First-principles data

According to r2SCAN+rVV10, Al3SbP2 in Cc has a total spin moment per formula unit of 0.00 μB.

According to r2SCAN+D4, Ta2PtSe7 in C2/m has a magnetic moment of 0.00 μB/formula unit.

At the r²SCAN level, SnLi2SiS4 in I-42m shows a magnetic moment of 0.00 μB per formula unit.

At the r2SCAN+rVV10 level, Hg2WP2S2 in P3m1 shows a net moment of 0.00 μB/formula unit.

At the HSE06 level, NaKO in P4/nmm shows a magnetic moment of 0.00 μB per formula unit.

According to r²SCAN, Ni4Rb3F12 in P4/mmm has a total magnetic moment of 0.00 μB/formula unit.

According to HSE06, SnFeCo2 in P4/mmm (remark: another spin order may be lower) has a total spin moment of 6.07 μB/formula unit.

At the r2SCAN+rVV10 level, Cd4TeSe3 in Pmm2 shows a net magnetic moment of 0.00 μB per formula unit.

At the PBE level, AlCuRhLa5 in Amm2 shows a total magnetic moment of 0.00 μB/formula unit.

At the r²SCAN level, CaB2H8 in Pmna shows a total magnetic moment of 0.00 μB per formula unit.

According to r²SCAN, FeSiB in Pnnm has a total magnetic moment per formula unit of 0.00 μB.

At the PBE level, VNb2TaS8 in Cmmm (remark: another spin order may be lower) shows a net moment m per formula unit of 1.78 Bohr magnetons.

At the r²SCAN level, Ni4CuCa3Sr3O15 in R3 (remark: the magnetic order is undecided) shows a magnetic moment per formula unit of 0.00 μB.

According to r²SCAN, Rh2FeMnTe2 in P-4m2 has a total magnetic moment of 9.0 μB/formula unit.

At the r²SCAN level, HgMgF4 in Cmmm shows a net moment of 0.00 μB/formula unit.

At the r2SCAN+rVV10 level, AlCaSiH in P3m1 shows a total magnetic moment of 0.00 μB per formula unit.

At the HSE06 level, CdAs2 in P41212 shows a total magnetic moment per formula unit of 0.00 μB.

According to r²SCAN, OsSc2Li in Fm-3m has a magnetic moment of 0.00 μB per formula unit.

At the MS-B86bl level, InNi2MnN in P4/mmm (remark: other calculations of this phase find no net moment) shows a total moment μ_tot of 2.98 μB per formula unit.

At the r²SCAN level, Zn12Sm in I4/mmm (remark: 4f moments left out) shows a total magnetic moment of 0.00 μB per formula unit.

According to r2SCAN+rVV10, TiMnK2S4 in Fddd has a total spin moment per formula unit of 0.00 μB.

At the r²SCAN level, MnFeB3 in Cmcm shows a magnetic moment of 0.00 μB per formula unit.

According to HSE06, Ba2NbVO6 in I4/mmm has a magnetic moment of 0.00 μB/formula unit.

According to r2SCAN+U, Mn2BaO3 in Immm has a magnetic moment of 0.00 μB/formula unit.

According to r²SCAN, CrLiSiO4 in Pnma (remark: other calculations of this phase find no net moment) has a magnetic moment of 3.00 μB/formula unit.

According to HSE06, ThZnN2 in P4/mmm has a magnetic moment of 0.00 μB per formula unit.

At the r2SCAN+rVV10 level, Mo3Hg2Te3 in Cmcm shows a total moment μ_tot of 0.00 μB per formula unit.

According to PBE, C15 Co2Hf (remark: doubtful) has a net magnetic moment of 1.26 μB/formula unit.

According to optB86b-vdW, V3Te4Se2 in P3m1 (remark: other calculations of this phase find no net moment) has a net magnetic moment of 2.92 μB/formula unit.

At the r²SCAN level, NbRuPb2O6 in P4/mmm (remark: another spin order may be lower) shows a net magnetic moment of 1.07 μB per formula unit.

According to r²SCAN, ZrNb2N4 in Cmcm has a net moment m per formula unit of 0.00 Bohr magnetons.

At the LDA level, Fe2Y4Mg3 in P2/m shows a magnetic moment of 2.29 μB per formula unit.